## ordered LiGa0.9375Al0.0625O2 (No. 166)
DFT (r2SCAN) results
binding energy of a hydrogen-like donor: 36.56 meV
orbital radius of a hydrogen-like donor: 13.0 Å
static permittivity that screens a point charge: 14.9